Calculated properties

r²SCAN+rVV10 predicts that BiY₆Sb₂As₃ (#12) has a volume of the conventional unit cell of 650.9 Å³ and a number of formula units Z of 2. r2SCAN predicts that GaIn₃P₃As (#38) has a cell volume V of 399.7 Å³ and a number of formula units Z of 2. LDA gives LaZnGe (P-6m2) a conventional cell volume of 65.65 Å³ and a number of atoms in the cell of 3. r2SCAN gives ordered Ge₁.₅Si₁.₅N₄ (#166) a unit cell volume (hexagonal axes) of 380.8 Å³ and a number of atoms in the cell of 42. LDA gives TlMgCsF₄ (#107) a cell volume (14 atoms) of 225.3 Å³. PET-OMat-S (machine-learned potential) gives cobalt carbodiimide (CoCN₂) (#194) a unit cell volume of 72.71 Å³ and a number of atoms in the cell of 8. PBEsol gives InAg₆ (#12) a unit cell volume (Z = 2) of 241.8 Å³ and a volume per atom of 17.27 Å³. r²SCAN+D4 predicts that Zn2(SeO3)Cl2 (P21/c) has a cell volume (Z = 4) of 586.9 Å³. PBE predicts that RuTcSi₂ (#225) has a unit cell volume of 205.3 Å³ and a number of atoms in the cell of 16. OFR2 gives Ni₃Ba (#166) a cell volume (hexagonal axes, 12 atoms) of 225.2 Å³. r²SCAN+rVV10 gives Sc2Ti2O7 (C2/m) a cell volume of 285.6 Å³ and a number of formula units Z of 2. LDA predicts that GeO (P4/nmm) has a cell volume of 52.88 Å³ and a number of atoms in the cell of 4.